{"formula": "tetragonal Cu2GaSnTe4", "sg": "I-42m, No. 121", "xc": "r2SCAN+rVV10", "mean Bader charge (Cu) [e]": 0.22, "mean Bader charge (Ga) [e]": 0.65, "mean Bader charge (Sn) [e]": 0.69, "mean Bader charge (Te) [e]": -0.44}
{"formula": "orthorhombic VRh6Zn5", "sg": "Cmmm, No. 65", "xc": "DFT-r2SCAN", "mean Bader charge (V) [e]": 1.32, "mean Bader charge (Rh) [e]": -0.58, "mean Bader charge (Zn) [e]": 0.43}
{"formula": "Hf5Rh4Cu", "sg": "P4/mmm", "xc": "DFT-r2SCAN", "mean Bader charge (Hf) [e]": 1.55, "mean Bader charge (Rh) [e]": -1.64, "mean Bader charge (Cu) [e]": -1.23}
{"formula": "hexagonal Ba2Mg2GeSi", "sg": "P-6m2, No. 187", "xc": "DFT-r2SCAN", "mean Bader charge (Ba) [e]": 1.22, "mean Bader charge (Mg) [e]": 1.35, "mean Bader charge (Ge) [e]": -2.55, "mean Bader charge (Si) [e]": -2.58}
{"formula": "tetragonal MoPd4Pt4", "sg": "I4/mmm, No. 139", "xc": "DFT-r2SCAN", "mean Bader charge (Mo) [e]": 1.26, "mean Bader charge (Pd) [e]": -0.05, "mean Bader charge (Pt) [e]": -0.26}
{"formula": "tetragonal VMnAl", "sg": "I4mm, No. 107", "xc": "DFT-r2SCAN", "mean Bader charge (V) [e]": 0.40, "mean Bader charge (Mn) [e]": -0.59, "mean Bader charge (Al) [e]": 0.19}
{"formula": "monoclinic FeNi2Pt8", "sg": "C2/m, No. 12", "xc": "DFT-r2SCAN", "mean Bader charge (Fe) [e]": 1.03, "mean Bader charge (Ni) [e]": 0.48, "mean Bader charge (Pt) [e]": -0.25}
{"formula": "trigonal CeHIBr", "sg": "P-3m1, No. 164", "xc": "r2SCAN+rVV10", "mean Bader charge (Ce) [e]": 1.84, "mean Bader charge (H) [e]": -0.60, "mean Bader charge (I) [e]": -0.58, "mean Bader charge (Br) [e]": -0.66}
{"formula": "tetragonal Cs3In2I7", "sg": "I4/mmm, No. 139", "xc": "r2SCAN+rVV10", "mean Bader charge (Cs) [e]": 0.85, "mean Bader charge (In) [e]": 0.91, "mean Bader charge (I) [e]": -0.62}
{"formula": "rhombohedral Na4PaPu3S8", "sg": "R-3m, No. 166", "xc": "DFT-r2SCAN", "mean Bader charge (Na) [e]": 0.87, "mean Bader charge (Pa) [e]": 2.19, "mean Bader charge (Pu) [e]": 1.72, "mean Bader charge (S) [e]": -1.35}
{"formula": "tetragonal V4CrPt5", "sg": "P4/mmm, No. 123", "xc": "DFT-r2SCAN", "mean Bader charge (V) [e]": 1.13, "mean Bader charge (Cr) [e]": 0.89, "mean Bader charge (Pt) [e]": -1.08}
{"formula": "monoclinic C4H12N6NiS2", "sg": "P21/c, No. 14", "xc": "r2SCAN+rVV10", "mean Bader charge (Ni) [e]": 0.72, "mean Bader charge (C) [e]": 0.73, "mean Bader charge (N) [e]": -1.00, "mean Bader charge (H) [e]": 0.25, "mean Bader charge (S) [e]": -0.29}
{"formula": "Cr3Co3B4", "sg": "Amm2", "xc": "DFT-r2SCAN", "mean Bader charge (Cr) [e]": 0.98, "mean Bader charge (Co) [e]": -0.05, "mean Bader charge (B) [e]": -0.70}
{"formula": "Ba2SrOs3O12", "sg": "R-3m", "xc": "DFT-r2SCAN", "mean Bader charge (Ba) [e]": 1.66, "mean Bader charge (Sr) [e]": 1.68, "mean Bader charge (Os) [e]": 2.54, "mean Bader charge (O) [e]": -1.05}
{"formula": "orthorhombic ZnBeTe2", "sg": "Pmn21, No. 31", "xc": "r2SCAN+rVV10", "mean Bader charge (Zn) [e]": 0.58, "mean Bader charge (Be) [e]": 1.55, "mean Bader charge (Te) [e]": -1.07}
{"formula": "trigonal LaCrTiO6", "sg": "P-31c, No. 163", "xc": "r2SCAN+U", "mean Bader charge (La) [e]": 2.30, "mean Bader charge (Cr) [e]": 2.23, "mean Bader charge (Ti) [e]": 2.38, "mean Bader charge (O) [e]": -1.15}
{"formula": "orthorhombic Y2GaS", "sg": "Cmcm, No. 63", "xc": "DFT-r2SCAN", "mean Bader charge (Y) [e]": 1.63, "mean Bader charge (Ga) [e]": -1.58, "mean Bader charge (S) [e]": -1.68}
{"formula": "tetragonal CaNiAl6", "sg": "P4/mmm, No. 123", "xc": "DFT-r2SCAN", "mean Bader charge (Ca) [e]": 1.34}
{"formula": "AlRhO4", "sg": "I41md", "xc": "DFT-r2SCAN", "mean Bader charge (Al) [e]": 2.59, "mean Bader charge (Rh) [e]": 1.84, "mean Bader charge (O) [e]": -1.11}
{"formula": "hexagonal Ba4SrAl5Ge", "sg": "P-6m2, No. 187", "xc": "DFT-r2SCAN", "mean Bader charge (Ba) [e]": 1.05, "mean Bader charge (Sr) [e]": 1.29, "mean Bader charge (Al) [e]": -0.66, "mean Bader charge (Ge) [e]": -2.20}
{"formula": "GeSi2S6", "sg": "C2/c", "xc": "DFT-r2SCAN", "mean Bader charge (Ge) [e]": 1.43, "mean Bader charge (Si) [e]": 2.67, "mean Bader charge (S) [e]": -1.13}
{"formula": "orthorhombic La6RuZn2", "sg": "Amm2, No. 38", "xc": "DFT-r2SCAN", "mean Bader charge (La) [e]": 0.75, "mean Bader charge (Ru) [e]": -1.82, "mean Bader charge (Zn) [e]": -1.33}
{"formula": "HoRh3Si2", "sg": "P6/mmm", "xc": "DFT-r2SCAN", "mean Bader charge (Ho) [e]": 1.76, "mean Bader charge (Rh) [e]": -0.98, "mean Bader charge (Si) [e]": 0.60}
{"formula": "monoclinic Sc8Ni2Zn", "sg": "C2/m, No. 12", "xc": "DFT-r2SCAN", "mean Bader charge (Sc) [e]": 0.88, "mean Bader charge (Ni) [e]": -2.56, "mean Bader charge (Zn) [e]": -1.93}